First-principles data

At the LDA level, Y6Pb3O2 (space group I4/mmm) shows a volume of the conventional unit cell of 513.7 Å³, a number of formula units Z of 2 and a volume per atom of 23.35 Å³.

At the CHGNet 0.3.0 (machine-learned potential) level, beta-Cu₂P₂O₇ shows a conventional cell volume (22 atoms) of 253.4 Å³.

According to PBE, rhombohedral Co1 Ir2 Pd1 Si8 (space group R3̄m) has a cell volume (hexagonal axes, Z = 3) of 542.6 Å³ and a volume per atom of 15.07 Å³.

According to MACE-MPA-0 (machine-learned potential), tetragonal Bi1 Cr1 Pt6 (space group P4/mmm) has a unit cell volume (8 atoms) of 132.7 Å³.

According to r2SCAN+U, Ca5V3O12(OH) (space group P63) has a unit-cell volume (44 atoms) of 580.4 Å³ and a volume per atom of 13.19 Å³.

At the HSE06 level, cubic Cu4 Li1 Rh1 (space group F4̄3m) shows a unit cell volume (24 atoms) of 309.0 Å³.

At the r2SCAN-L level, BaN6 (space group Fddd) shows a volume of the unit cell (Z = 8) of 950.6 Å³.

According to r2SCAN+D3(BJ), tetragonal perovskite BaTiO₃ has a cell volume of 64.02 Å³, a number of atoms in the cell of 5 and a volume per atom of 12.80 Å³.

At the TPSS level, ScGe2TaO6 (space group Fm-3m) shows a volume of the conventional unit cell of 518.0 Å³, a number of atoms in the cell of 40 and a volume per atom of 12.95 Å³.

At the PBE level, monoclinic HfO₂ (space group P2₁/c) shows a unit cell volume (Z = 4) of 142.0 Å³.

At the mBEEF level, tetragonal Mg2 Pb1 Se4 Zn1 (space group I4̄2m) shows a cell volume V (16 atoms) of 453.6 Å³.

At the r²SCAN level, CaTaN2 (space group R-3m) shows a volume of the conventional unit cell (hexagonal axes) of 144.1 Å³, a number of formula units Z of 3 and a volume per atom of 12.01 Å³.

At the r2SCAN+rVV10 level, tetragonal Hg1 O1 (space group I4₁/acd) shows a volume of the conventional unit cell (Z = 16) of 574.1 Å³ and a volume per atom of 17.94 Å³.

According to AM05, rhombohedral Nb1 O8 Sr3 Ta1 (space group R3m) has a cell volume (hexagonal axes) of 605.7 Å³, a number of atoms in the cell of 39 and a volume per atom of 15.53 Å³.

At the PBEsol level, monoclinic S1 Sb1 Sc4 Te3 (space group Cm) shows a cell volume of 447.2 Å³ and a number of atoms in the cell of 18.

According to r²SCAN, tetragonal Ag2 Ca1 Mg1 (space group P4/mmm) has a unit cell volume (Z = 1) of 86.12 Å³.

At the HSE06 level, hexagonal Au1 Ni3 (space group P6₃/mmc) (remark: doubtful) shows a volume of the unit cell (Z = 2) of 107.1 Å³.

At the SevenNet-0 (machine-learned potential) level, tetragonal Ca1 Sr1 (space group P4/mmm) shows a unit cell volume of 96.70 Å³, a number of formula units Z of 1 and a volume per atom of 48.35 Å³.

According to r²SCAN, rhombohedral Np1 O6 Te1 (space group R3̄) has a unit-cell volume (hexagonal axes) of 336.2 Å³, a number of formula units Z of 3 and a volume per atom of 14.01 Å³.

According to PBEsol, orthorhombic Co1 Mn1 Ni1 Pt1 (space group Pmmm) has a conventional cell volume (Z = 1) of 47.71 Å³.

According to HSE06, cubic Cu4 Ga1 Hf1 (space group F4̄3m) has a unit cell volume of 334.5 Å³ and a number of formula units Z of 4.

According to r²SCAN, triclinic H1 O10 P3 Pr1 Rb1 (space group P1̄) has a unit-cell volume of 447.0 Å³ and a number of formula units Z of 2.

According to LDA+U, elpasolite Cs₂NaInF₆ has a unit cell volume of 647.7 Å³ and a number of formula units Z of 4.

According to r²SCAN, monoclinic Cd1 Cs1 O4 Rb1 Zn2 (space group Cm) has a conventional cell volume of 302.3 Å³, a number of atoms in the cell of 18 and a volume per atom of 16.80 Å³.